Calculated properties

Mobile holes (h⁺) in rhombohedral NaNdS2 in R-3m, No. 166 was studied in HSE06 hybrid DFT, where its thermopower at 600 K for a doping level of 1e+18 cm⁻³ equals 732 μV/K, its thermopower at 600 K for a doping level of 1e+19 cm⁻³ equals 534 μV/K, its thermopower at 600 K for a doping level of 1e+20 cm⁻³ equals 337 μV/K and its thermopower at 600 K for a doping level of 1e+21 cm⁻³ equals 155 μV/K.

Within r²SCAN+rVV10, Cr2VTe6 in C2/m is found to have a worst-axis resistivity scaling figure of merit ρ0 × λ of 87.2 ×10⁻¹⁶ Ω m².

cubic Y3Ga3Cr2O12 in Ia-3d, No. 230 was studied in r2SCAN meta-GGA, where its ρ_calc equals 5.54 g/cc, its energy above the convex hull of competing phases equals -12 meV atom⁻¹ and its cohesive energy (E_coh) equals 6.01 eV/atom.

Within r²SCAN+U+rVV10, Tl2CuCdCl6 in I4/m is found to have an atomic volume of 25 Å³/atom.

orthorhombic Sr2Zn3Sn5 in Ibam, No. 72 was studied in r2SCAN meta-GGA, where its Vzz(Sr) equals -0.72 ×10²¹ V/m², its asymmetry parameter η of the Sr EFG tensor equals 0.82, its abs(CQ) for Sr equals 5.28 MHz and its highest nuclear quadrupole resonance frequency of strontium equals 0.830 MHz.

monoclinic AgMgNiF6 in C2/c, No. 15 was studied in r²SCAN+U and PBEsol+U, where its static dielectric constant κ equals 7.

Within r²SCAN+U, trigonal EuFeTeO6 in P-31c, No. 163 is found to have an ab-plane effective electron mass of 14 m0 and a c-axis electron effective mass of 9.7 m0.

tetragonal ScGeSe in P4/nmm, No. 129 was studied in r2SCAN meta-GGA, where its unscreened Drude plasma frequency ħω_p equals 5.39 eV, its minimum Drude plasma frequency over polarization directions equals 1.38 eV, its energy of the lowest-lying plasmon equals 18.36 eV, its solar absorptance of an opaque sample equals 47 % and its width of the hyperbolic frequency range equals 0.39 eV.